NbWMo2 (space group P4/mmm)
functional: r²SCAN
elastic stiffness constant C11: 408 GPa
elastic stiffness constant C12: 220 GPa
elastic stiffness constant C13: 156 GPa
elastic stiffness constant C33: 469 GPa
elastic stiffness constant C44: 96.1 GPa
elastic stiffness constant C66: 158 GPa

Ca2TiIr4Si3 (space group P-4m2)
functional: r²SCAN
elastic stiffness constant C11: 235 GPa
elastic stiffness constant C12: 131 GPa
elastic stiffness constant C13: 117 GPa
elastic stiffness constant C33: 236 GPa
elastic stiffness constant C44: 60.7 GPa
elastic stiffness constant C66: 103 GPa

SrCaRu2Si2 (space group P4mm)
functional: r²SCAN
elastic stiffness constant C11: 177 GPa
elastic stiffness constant C12: 55.2 GPa
elastic stiffness constant C13: 31.3 GPa
elastic stiffness constant C33: 39.4 GPa
elastic stiffness constant C44: 31.4 GPa
elastic stiffness constant C66: 85.5 GPa

orthorhombic AgSbSe (space group Pnma)
functional: r2SCAN+rVV10
elastic stiffness constant C44: 13.6 GPa
elastic stiffness constant C55: 18.7 GPa
elastic stiffness constant C66: 1.6 GPa

orthorhombic ScHf3 (space group Imm2)
functional: r²SCAN
elastic stiffness constant C44: 60.4 GPa
elastic stiffness constant C55: 59.8 GPa
elastic stiffness constant C66: 59.6 GPa

LaRh2B2C (space group I4/mmm)
functional: r²SCAN
elastic stiffness constant C11: 260 GPa
elastic stiffness constant C12: 191 GPa
elastic stiffness constant C13: 141 GPa
elastic stiffness constant C33: 312 GPa
elastic stiffness constant C44: 45.7 GPa
elastic stiffness constant C66: 139 GPa

trigonal Ba6CuAu (space group P-31c)
functional: r²SCAN
elastic stiffness constant C11: 22.2 GPa
elastic stiffness constant C12: 7.2 GPa
elastic stiffness constant C13: 7.4 GPa
elastic stiffness constant C33: 23.8 GPa
elastic stiffness constant C44: 7.7 GPa
elastic stiffness constant C15: -0.4 GPa

monoclinic VOF3 (space group P21/c)
functional: r2SCAN+rVV10
elastic stiffness constant C11: 76.2 GPa
elastic stiffness constant C12: 6.2 GPa
elastic stiffness constant C13: -0.3 GPa
elastic stiffness constant C22: 72.6 GPa
elastic stiffness constant C23: 18.6 GPa
elastic stiffness constant C33: 32.0 GPa

tetragonal PdZn3 (space group I4/mmm)
functional: r²SCAN
elastic stiffness constant C11: 154 GPa
elastic stiffness constant C12: 124 GPa
elastic stiffness constant C13: 120 GPa
elastic stiffness constant C33: 154 GPa
elastic stiffness constant C44: 67.4 GPa
elastic stiffness constant C66: 72.4 GPa

orthorhombic Sr4SbNTe (space group Cmcm)
functional: r2SCAN+rVV10
elastic stiffness constant C11: 85.7 GPa
elastic stiffness constant C12: 20.9 GPa
elastic stiffness constant C13: 23.9 GPa
elastic stiffness constant C22: 87.5 GPa
elastic stiffness constant C23: 22.5 GPa
elastic stiffness constant C33: 84.5 GPa

hexagonal TaIr3 (space group P63/mmc)
functional: r²SCAN
elastic stiffness constant C11: 645 GPa
elastic stiffness constant C12: 210 GPa
elastic stiffness constant C13: 187 GPa
elastic stiffness constant C33: 706 GPa
elastic stiffness constant C44: 177 GPa

tetragonal SrCaZn2F8 (space group I-4)
functional: r²SCAN
elastic stiffness constant C16: 13.6 GPa